Simulation summary

With PET-OMat-S (machine-learned potential), we obtain for HfZrN2 (Fdd2) a cell volume V (64 atoms) of 763.9 Å³. With HISS, we obtain for CrAl3 (I4/mmm) (remark: not the ground state) a cell volume V (16 atoms) of 244.5 Å³. Calculations on NiCrSb (P-62m) with PET-OMat-S (machine-learned potential) yield a cell volume V (9 atoms) of 146.6 Å³. With rev-vdW-DF2, we obtain for Sb2PoSe2 (R-3m) a cell volume V (hexagonal axes, 15 atoms) of 444.1 Å³ and a volume per atom of 29.61 Å³. With DFT (PBEsol), we obtain for PdTi7Si8 (Pm) a cell volume V (16 atoms) of 232.1 Å³ and a volume per atom of 14.50 Å³. With HSE06 hybrid DFT, we obtain for WV3Ta2 (R-3m) a cell volume V (hexagonal axes, 18 atoms) of 276.4 Å³ and a volume per atom of 15.36 Å³. Calculations on PbSrO2 (Pma2) with revPBE+D3(BJ) yield a cell volume V (8 atoms) of 143.3 Å³ and a volume per atom of 17.91 Å³. Calculations on Pt3PdGeSi3 (R3m) with DFT (PBEsol) yield a cell volume V (hexagonal axes) of 358.3 Å³, a number of formula units Z of 3 and a volume per atom of 14.93 Å³.